DFT results

When AuGeNbO5 [P-1] is calculated with r2SCAN, the net magnetic moment is 0.00 μB/formula unit.
We ran PBE on MnNiP2 [P-3m1] (remark: another spin order may be lower) and found that its net magnetic moment is 1.80 μB/formula unit.
We ran r2SCAN on Rb2SF6 [P-3m1] and found that its net magnetic moment is 0.00 μB/formula unit.
When SrAuAs [P63/mmc] is calculated with HSEsol, the net magnetic moment is 0.00 μB/formula unit.
When TlCrF3 [I4/mcm] is calculated with r2SCAN, the net magnetic moment is 0.00 μB/formula unit.
When WIr2Co [Ama2] is calculated with r2SCAN (remark: another spin order may be lower), the net magnetic moment is 1.19 μB/formula unit.
We ran PBEsol on Cu2Fe3Al3 [Immm] (remark: another spin order may be lower) and found that its net magnetic moment is 3.20 μB/formula unit.
When cubic FeGe is calculated with HSEsol (remark: in its own antiferromagnetic order), the net magnetic moment is 0.00 μB/formula unit.
We ran r2SCAN on HgZn3Ge2S8 [C2] and found that its net magnetic moment is 0.00 μB/formula unit.
When Rh3F4 [R-3] is calculated with r2SCAN (remark: the magnetic order is undecided), the net magnetic moment is 1.00 μB/formula unit.
When RbCdBr3 [I4/mcm] is calculated with r2SCAN, the net magnetic moment is 0.00 μB/formula unit.
We ran r2SCAN+rVV10 on MnCl2 [P42/mnm] and found that its net magnetic moment is 0.00 μB/formula unit.
When NaMn2Cl6 [C2/m] is calculated with r2SCAN, the net magnetic moment is 0.00 μB/formula unit.
When WCo8 [I4/mmm] is calculated with r2SCAN, the net magnetic moment is 11.26 μB/formula unit.
When V2SSe2Te [P3m1] is calculated with r2SCAN (remark: another spin order may be lower), the net magnetic moment is 2.40 μB/formula unit.
When cubic NiSe2 is calculated with BLYP (remark: in its own antiferromagnetic order), the net magnetic moment is 0.00 μB/formula unit.
We ran r2SCAN on Cs4KPu3O12 [Immm] and found that its net magnetic moment is 3.0 μB/formula unit.
When K4ZnSb2 [R-3m] is calculated with r2SCAN+rVV10, the net magnetic moment is 0.00 μB/formula unit.
We ran r2SCAN on Zr3In2N2 [P-3m1] and found that its net magnetic moment is 0.00 μB/formula unit.
We ran WC on TiFeB2 [Amm2] (remark: another spin order may be lower) and found that its net magnetic moment is 1.68 μB/formula unit.
We ran r2SCANh on α-BeH2 [Ibam] and found that its net magnetic moment is 0.00 μB/formula unit.
When LaSc3O6 [P63/m] is calculated with PBE, the net magnetic moment is 0.00 μB/formula unit.
We ran r2SCAN+rVV10 on CsReBr4 [Pbca] and found that its net magnetic moment is 0.00 μB/formula unit.
When Sc5In4 [P63/mcm] is calculated with r2SCAN, the net magnetic moment is 0.95 μB/formula unit.
When VPtS2Se2 [P3m1] is calculated with PBE+D3(BJ) (remark: another spin order may be lower), the net magnetic moment is 1.21 μB/formula unit.
When TaW3Ir4 [Pmm2] is calculated with r2SCAN, the net magnetic moment is 0.00 μB/formula unit.
When Na4Mg2SiAs4 [I-42m] is calculated with r2SCAN, the net magnetic moment is 0.00 μB/formula unit.
We ran optB86b-vdW on Ca7LaN3 [P3m1] and found that its net magnetic moment is 0.00 μB/formula unit.
We ran PBE+U on Tl3V2CrO6 [C2/m] (remark: another spin order may be lower) and found that its net magnetic moment is 6.80 μB/formula unit.
We ran PBE on MnOsB4 [P-6m2] and found that its net magnetic moment is 0.00 μB/formula unit.
We ran PBEsol on CrWCo10 [Cm] (remark: doubtful: it relaxed to a cell whose proportions differ from the given one's by over 8%; another spin order may be lower) and found that its net magnetic moment is 9.40 μB/formula unit.
We ran r2SCAN on Li2ZrBi2 [P-3m1] and found that its net magnetic moment is 0.00 μB/formula unit.